Calculated properties

Zr3AuAl3Si2 (P-62m) by hybrid DFT (HSE06) => elastic stiffness coefficient c<sub>33</sub> 208.3 GPa, elastic stiffness coefficient c<sub>44</sub> 90.80 GPa, Poisson's ratio (Hill) 0.333, longitudinal acoustic velocity (polycrystalline average) 5.647 km s⁻¹, polycrystalline shear wave velocity 2.826 km s⁻¹, Debye temperature Θ<sub>D</sub> from the average sound velocity 365.0 K
MgCoCu<sub>2</sub>B (P4/mmm) by DFT (r2SCAN) => elastic stiffness coefficient c<sub>33</sub> 347.7 GPa, elastic stiffness coefficient c<sub>44</sub> 35.51 GPa, Poisson's ratio (Hill) 0.325, longitudinal acoustic velocity (polycrystalline average) 5.949 km s⁻¹, polycrystalline shear wave velocity 3.031 km s⁻¹, Debye temperature Θ<sub>D</sub> from the average sound velocity 443.9 K
SrTl<sub>2</sub>Se<sub>2</sub>O<sub>8</sub> (R-3m) by HISS+SOC => elastic stiffness coefficient c<sub>33</sub> 29.94 GPa, elastic stiffness coefficient c<sub>44</sub> 8.33 GPa, Poisson's ratio (Hill) 0.415, longitudinal acoustic velocity (polycrystalline average) 2.207 km s⁻¹, polycrystalline shear wave velocity 0.841 km s⁻¹, Debye temperature Θ<sub>D</sub> from the average sound velocity 111.1 K
niobium triselenide (NbSe<sub>3</sub>) (P2<sub>1</sub>/m) by rVV10 => elastic stiffness coefficient c<sub>33</sub> 84.4 GPa, elastic stiffness coefficient c<sub>44</sub> 27.6 GPa, elastic stiffness coefficient c<sub>66</sub> 16.0 GPa